Calculated properties

With PBE, we obtain for C1 Ta1 W1 (space group P3m1, #156) a volume of the conventional unit cell (Z = 1) of 39.82 Å³.
With PBEsol, we obtain for Ir6 Ru1 Ti1 (space group P4/mmm, #123) a unit cell volume of 112.0 Å³ and a number of atoms in the cell of 8.
With SevenNet-0 (machine-learned potential), we obtain for Ca1 Ge1 O5 Sn1 (space group C2/c, #15) a unit cell volume of 427.7 Å³ and a number of atoms in the cell of 32.
Calculations on VPt2Ga (space group Fm-3m) with PBEsol yield a volume of the conventional unit cell (Z = 4) of 233.7 Å³.
With LDA, we obtain for ZrTiNi2Si2 (space group R3m) a cell volume (hexagonal axes, 18 atoms) of 262.6 Å³ and a volume per atom of 14.59 Å³.
With SevenNet-0 (machine-learned potential), we obtain for Au3CuSn4 (space group C2/m) a unit cell volume (Z = 2) of 362.6 Å³.
Calculations on trigonal LiNbO$_{3}$ with MACE-MPA-0 (machine-learned potential) yield a conventional cell volume (hexagonal axes, 30 atoms) of 335.5 Å³.
With r2SCAN, we obtain for Ag1 La1 Pd1 Sn2 (space group P4/nmm, #129) a unit cell volume (10 atoms) of 235.6 Å³.